Computed values

When La3Au8Al3 (C2/m) is calculated with r²SCAN, the width of the hyperbolic region is 0.00 eV and the mean interband ε″ (800–2500 nm) is 45. When Y3FeC3 (Cmcm) is calculated with r²SCAN, the Bader partial charge averaged over Y sites is 1.71 e, the Bader partial charge averaged over Fe sites is 0.29 e and the Bader partial charge averaged over C sites is -1.81 e. We ran RPBE on eta-TiNi3 (P6_3/mmc) and found that its B_0 is 177 GPa. When Ti(10-11) (P6_3/mmc) on a MgGeAs2(110) (I-42d) substrate is calculated with r2SCAN+rVV10 (remark: this method failed a lab check: work of separation), the work of separation is 2.91 J m⁻². We ran HSE06 on KPF6 (R-3) and found that its calculated E_g^dir is 10.07 eV and its calculated E_g^SOC is 10.07 eV. We ran r²SCAN on the Zr6TiBi2(0001) surface (P-62m) (terminated by Zr3Bi2 over Zr3Ti) and found that its vacuum work function is 3.58 eV. When HfMoV4 (F-43m) is calculated with HISS+SOC, the volume per atom is 14.7 Å3/atom. We ran r2SCAN+SOC on holes in PbZrO4 (I41/a) and found that its Seebeck coefficient at 300 K and a carrier concentration of 1e+18 cm⁻³ is 676 μV K⁻¹, its Seebeck coefficient at 300 K and a carrier concentration of 1e+19 cm⁻³ is 478 μV K⁻¹, its Seebeck coefficient at 300 K and a carrier concentration of 1e+20 cm⁻³ is 282 μV K⁻¹ and its Seebeck coefficient at 300 K and a carrier concentration of 1e+21 cm⁻³ is 119 μV K⁻¹. We ran HSE06 on ordered In0.5Al0.5S (C2/m) and found that its calculated E_g^dir is 1.55 eV and its calculated E_g^SOC is 1.01 eV. When Sr on Zr's site next to a vacancy of O in monoclinic ZrO2 (P21/c) is calculated with HSE06 (remark: the host may rearrange around Sr_Zr(0)), the pair binding energy (positive if bound) for neutral pair from neutral constituents is 6.82 eV. When CaC2-II (C2/c) is calculated with r2SCAN+rVV10, the D_calc is 2.24 g/cm^3, the E_compound − E_competing phases is 103 meV/atom and the cohesive energy per atom is 6.02 eV per atom. In experiments on it, the density is 2.17 g/cm³ (II, X-ray density). We ran r2SCAN+rVV10 with HSE06 band edges on a vacant Ca site in Ca5Bi3F (I4/mcm) (at fractional coordinates (0.15, 0.65, 0.14), position 16l) (remark: further charges may be stable) and found that its (-/2-) charge transition level above the VBM is 0.15 eV and its (-/2-) charge transition level below the CBM is 0.27 eV. When VMnRuAl (P4mm) is calculated with r²SCAN, the electronic density of states at the Fermi level N(E_F) is 0.77 per eV per atom. We ran r2SCAN shifted to the HSE06 gap on Li2CdSiO4 (Pmn21) and found that its refractive index n (λ → ∞) is 1.71, its high-frequency dielectric constant is 2.92, its n(589 nm) is 1.73, its optical anisotropy Δn in the long-wavelength limit is 0.026, its Δn(589 nm) is 0.028 and its V-number is 47. We ran r2SCAN+rVV10 on CsTl2PbCl5 (Immm) and found that its volume per atom is 35.4 Å3/atom. When InSbO4 (P2_1/c) (temperature: 300, bands: hse06, carriers: electrons, doping: 19) is calculated with AMSET (r2SCAN's bands fitted to HSE06's, with spin-orbit coupling), the AMSET-predicted Seebeck coefficient α at 300 K for 10¹⁹ cm⁻³ electron doping is -115 μV K⁻¹, the AMSET power factor at 300 K and optimal electron doping is 3.5 μW/(cm K²), the maximum n-type power factor along the best axis at 300 K (AMSET) is 4.0 μW/(cm K²), the n-type power factor anisotropy at 300 K (AMSET, best-axis peak over worst-axis value at the same doping) is 1.2 and the zT_max (n-type, 300 K, assumed κ_lat) is 0.09. When C14 HfMn2 (P6_3/mmc) is calculated with rVV10, the total magnetic moment per atom is 0.36 μ_B/atom. We ran r²SCAN on alpha-Zn3P2 and found that its effective mass of holes in the a–b plane is 0.43 mₑ and its hole mass parallel to the c-axis is 0.42 mₑ. When Y2Ti4Zn3N3 (C2/c) is calculated with r²SCAN, the ρλ product along the least favorable axis is 56.9 ×10⁻¹⁶ Ω m². We ran r2SCAN+SOC on YSc2In3Se6 (C2/m) (remark: The undoped crystal's own electrons and holes change the coefficient by 10 μV/K or more up to 10¹⁸ per cm³ at 600 K and up to 10¹⁹ at 900 K, and the second set's often at heavier doping and lower temperature too. Those values hang on the gap, and on giving electrons and holes the same relaxation time. r2SCAN usually makes a gap too narrow) and found that its Seebeck coefficient α without doping (third most conductive axis, T = 300 K) is 132 μV K⁻¹, its Seebeck coefficient α without doping (third most conductive axis, T = 600 K) is 49 μV K⁻¹ and its Seebeck coefficient α without doping (third most conductive axis, T = 900 K) is 40 μV K⁻¹. We ran r2SCAN+SOC on the CaZn2Bi2(10-11) surface (P-3m1) (10.4-Å-thick slab) and found that its surface electron affinity is 3.56 eV. When a WSi2/Si(110) Schottky contact, with segregated O is calculated with r²SCAN, the interface energy is 0.34 J m⁻². When Cu3PO4 (P-43m) is calculated with r²SCAN, the Bader partial charge averaged over Cu sites is 0.72 e, the Bader partial charge averaged over P sites is 3.84 e and the Bader partial charge averaged over O sites is -1.50 e. When Sn2GeS3 (Cm) is calculated with r²SCAN (remark: doubtful: it relaxed to a cell whose proportions differ from the given one's by over 8%), the volume per atom is 24.2 Å3/atom. When Y4AsN2Se (P2/m) is calculated with GGA-PBEsol, the elastic-constant Debye temperature T_D is 436.6 K. When ZrTa2C2 (R-3m) is calculated with r²SCAN, the shear elastic modulus is 165 GPa and the Young modulus is 406 GPa. We ran r²SCAN on MnNi14Sb (P4/mmm) and found that its electronic density of states at the Fermi level N(E_F) is 1.18 per eV per atom. When Mg substituting for Na in Rb2NaAl6F21 (C2) (optimal growth conditions for forming the defect) is calculated with r2SCAN with HSE06 band edges (remark: further charges may be stable; By its imaginary polar vibration the perfect crystal would distort at 0 K, and these numbers are for the undistorted form), the defect formation enthalpy with the Fermi energy at midgap is -2.01 eV. When HfIr2Si2 (I4/mmm) is calculated with r²SCAN, the volume per atom is 15.3 Å3/atom. We ran r²SCAN on ScAsTe (Pnma) and found that its ∂E_g/∂p is 2.8 meV/GPa, its calculated volume deformation potential of the band gap a_V is -0.20 eV, its calculated dE_g^dir/d ln V is -0.89 eV and its K is 72.9 GPa. We ran HSE06 on Ca7Sn3O2 (Cmmm) and found that its D_calc is 3.91 g/cm^3 and its E_compound − E_competing phases is 96 meV/atom. When Al3As2Sb (P3m1) is calculated with HSE06 (remark: doubtful: it includes the strain energy of another functional's geometry), the ΔH_f is -0.48 eV per atom.